Calculated properties

DFT-r2SCAN gives La2Rh3Al (R-3m) a conventional cell volume (hexagonal axes, Z = 3) of 345.0 Å³.
rigid-ion Morse (force field) predicts that clinoenstatite-type MgGeO3 has a conventional cell volume of 464.3 Å³ and a number of atoms in the cell of 40.
vdW-DF-cx gives Sn2Pb3Se2Te3 (R3m) a conventional cell volume (hexagonal axes, 30 atoms) of 921.6 Å³.
PET-MAD-S 1.6+D3(BJ) (machine-learned potential) gives Fr2Ag2TiTe4 (C222) a conventional cell volume of 652.0 Å³, a number of formula units Z of 2 and a volume per atom of 36.22 Å³.
DFT-PBEsol predicts that Nb4Au (I4/m) has a conventional cell volume of 174.4 Å³, a number of atoms in the cell of 10 and a volume per atom of 17.44 Å³.
DFT-r2SCAN gives YPt6Ga4 (P-6m2) a conventional cell volume of 179.9 Å³, a number of atoms in the cell of 11 and a volume per atom of 16.35 Å³.
DFT-PBEsol gives In2AlAs3 (I-4m2) a conventional cell volume of 315.6 Å³ and a number of atoms in the cell of 12.
BLYP predicts that Na4RuPtSb4 (C2/m) has a conventional cell volume of 554.2 Å³, a number of formula units Z of 2 and a volume per atom of 27.71 Å³.
DFT-PBEsol predicts that In6PSb5 (Pmm2) has a conventional cell volume of 395.2 Å³, a number of atoms in the cell of 12 and a volume per atom of 32.93 Å³.
DFT-r2SCAN gives ScCrO4 (I41/amd) a conventional cell volume of 277.9 Å³ and a number of atoms in the cell of 24.
DFT-r2SCAN gives Mg3Y3AgSi2 (P-62m) a conventional cell volume of 196.9 Å³, a number of atoms in the cell of 9 and a volume per atom of 21.88 Å³.
DFT-PBE gives NiCr2S4 (C2/m) a conventional cell volume of 214.2 Å³ and a number of formula units Z of 2.
rigid-ion Morse (force field) predicts that Zr2GeSiO8 (I-4) has a conventional cell volume of 246.0 Å³, a number of formula units Z of 2 and a volume per atom of 10.25 Å³.
SevenNet-l3i5 (machine-learned potential) gives diamond-cubic Ge a conventional cell volume (8 atoms) of 190.1 Å³ and a volume per atom of 23.76 Å³.
r²SCAN+rVV10 gives BaZrSn (P4/nmm) a conventional cell volume of 198.7 Å³, a number of formula units Z of 2 and a volume per atom of 33.11 Å³.
DFT-PBEsol predicts that InGaO3 (R-3) has a conventional cell volume (hexagonal axes) of 333.7 Å³ and a number of formula units Z of 6.
DFT-r2SCAN predicts that Ni4GeAs (Pnma) has a conventional cell volume of 286.6 Å³ and a number of formula units Z of 4.
LAK gives GeCO4 (F-43m) a conventional cell volume of 365.3 Å³ and a number of formula units Z of 4.
SevenNet-0 (machine-learned potential) predicts that Ca4Bi3SbO14 (C2/m) has a conventional cell volume (Z = 2) of 632.2 Å³.
BEEF-vdW predicts that PdCuSbSeS (Cmc21) has a conventional cell volume of 424.7 Å³ and a number of formula units Z of 4.
r²SCAN+rVV10 predicts that Na2BiInBr6 (R3) has a conventional cell volume (hexagonal axes, Z = 3) of 984.3 Å³ and a volume per atom of 32.81 Å³.
PBEsol+SOC predicts that bcc Mo has a conventional cell volume (2 atoms) of 30.68 Å³.
HISS gives Cs3MnCl5 (I4/mcm) a conventional cell volume of 1289 Å³, a number of formula units Z of 4 and a volume per atom of 35.81 Å³.
DFT-PBE predicts that CsRh2P2 (I4/mmm) has a conventional cell volume of 227.2 Å³, a number of atoms in the cell of 10 and a volume per atom of 22.72 Å³.
r²SCAN+rVV10 predicts that Nb2BC (Amm2) has a conventional cell volume (Z = 2) of 87.11 Å³ and a volume per atom of 10.89 Å³.
PET-OMat-S (machine-learned potential) predicts that Ca2AuP (R3m) has a conventional cell volume (hexagonal axes) of 329.4 Å³ and a number of atoms in the cell of 12.
PET-OMAD-S (machine-learned potential) gives zinc-blende AlSb a conventional cell volume (Z = 4) of 233.2 Å³ and a volume per atom of 29.15 Å³.
HSE06+D3 predicts that trigonal Se (P3221) has a conventional cell volume (3 atoms) of 75.72 Å³ and a volume per atom of 25.24 Å³.
DFT-r2SCAN gives CaAu5Si2 (Immm) a conventional cell volume (16 atoms) of 304.6 Å³.
DFT-PBE predicts that rock-salt ScN (Fm-3m) has a conventional cell volume (Z = 4) of 91.74 Å³.
DFT-r2SCAN predicts that LiO2Cl (Cmcm) has a conventional cell volume of 225.0 Å³, a number of formula units Z of 4 and a volume per atom of 14.06 Å³.
mBEEF gives SrSn5 (P6/mmm) a conventional cell volume (6 atoms) of 168.8 Å³.